First-principles data

TiRhZn in Cmcm by PET-OMat-S (machine-learned potential) → unit cell volume (Z = 4) 181.2 Å³
OsBP5 in Pc, No. 7 by DFT-r2SCAN → unit cell volume (14 atoms) 202.9 Å³, volume per atom 14.49 Å³
Ti2CO2 in I-4m2 by BLYP → unit cell volume 143.8 Å³, number of atoms in the cell 10, volume per atom 14.38 Å³
Cr2TeSeI in Pnma, No. 62 by DFT-r2SCAN → unit cell volume (Z = 4) 606.4 Å³